ThTi2O6 (space group C2/m) / DFT-HSE06 / total spin moment per formula unit 0.00 μB
Eu2 Pb1 Sn1 Te4 (space group P4/mmm, tetragonal) / r2SCAN+rVV10 / total magnetic moment per formula unit 0.00 μB
Cl1 Li1 O4 (space group P-43m, cubic) / DFT-r2SCAN / net moment per formula unit 0.00 μB
Si6 Sr1 (space group Cmcm, orthorhombic) / DFT-r2SCAN / total magnetic moment 0.00 μB per formula unit
Cu1 H4 I2 O4 Pb2 (space group P4mm, tetragonal) / LC-ωPBE (remark: another spin order may be lower) / magnetic moment per formula unit 1.00 μB
Er2 Ga1 Ir3 (space group R-3m, rhombohedral) / DFT-PBEsol (remark: another spin order may be lower) / total spin moment per formula unit 5.40 μB
CuMnCl4 (space group Cmmm) / revPBE (remark: another spin order may be lower) / magnetic moment 4.00 μB/formula unit
Cu1 Ga3 Hf3 (space group Cmcm, orthorhombic) / DFT-r2SCAN / total magnetic moment per formula unit 0.00 μB